First-principles data

InHf4N3 (P6_3/mmc), dilute limit of Cu doping / r2SCAN / ΔH_sol(Cu) 0.53 eV / enthalpy of dissolution per Cu atom at saturation 0.71 eV / Cu solute misfit volume ΔV -4.5 Å^3 / heat of solution at saturation minus that from the element 0.18 eV
TiTa2N3 (P-62m), dilute Cu solute / PBEsol / ΔH_sol(Cu) 1.40 eV / enthalpy of dissolution per Cu atom at saturation 1.40 eV / Cu solute misfit volume ΔV 1.4 Å^3 / heat of solution at saturation minus that from the element 0.00 eV